Calculated properties

AMSET without the carriers' screening of phonons (r²SCAN's bands fitted to HSE06's, with spin-orbit coupling) predicts that Na2ZnSiO4 (sodium zinc orthosilicate) (Pc, #7) (temperature: 600, bands: hse06, carriers: electrons, doping: 19) has a thermoelectric power from AMSET for 10¹⁹ electrons/cm³ at 600 K of -259 μV/K, a peak n-type thermoelectric power factor S²σ at 600 K from AMSET of 1.5 μW/(cm K²), a (S²σ)_max along the best-performing axis (n-type, T = 600 K, AMSET) of 1.5 μW/(cm K²), a thermoelectric power factor (PF) anisotropy ratio, best/worst axis, with electron doping optimised for the best axis (AMSET, T = 600 K) of 1.0 and a peak n-type ZT at 600 K with an assumed lattice thermal conductivity of 0.08.